Calculated properties

Formula	Space group	Theory	Result
2H-WSe2	P63/mmc	PET-OMat-S+D3(BJ) (machine-learned potential)	unit cell volume (Z = 2) 120.0 Å³
Ca2AuN	R-3m	r2SCAN	unit cell volume (hexagonal axes, Z = 3) 243.3 Å³; volume per atom 20.28 Å³
tetragonal Bi5ZnBa2	I4mm	r2SCAN+rVV10	unit cell volume 545.9 Å³; number of formula units Z 2
tetragonal AlGaSb2	P-4m2	revTPSS	conventional cell volume 116.4 Å³; number of formula units Z 1; volume per atom 29.09 Å³
1T-CrTe2	P-3m1	PBE+U	unit cell volume (3 atoms) 81.66 Å³
Sn3S2Te	P-3m1	rSCAN	conventional cell volume (12 atoms) 321.6 Å³; volume per atom 26.80 Å³
MnFePt3Ni3	P-4m2	vdW-DF2	unit-cell volume (Z = 1) 116.6 Å³
Y8P6N	Fm-3m	r2SCAN	volume of the unit cell (60 atoms) 1390 Å³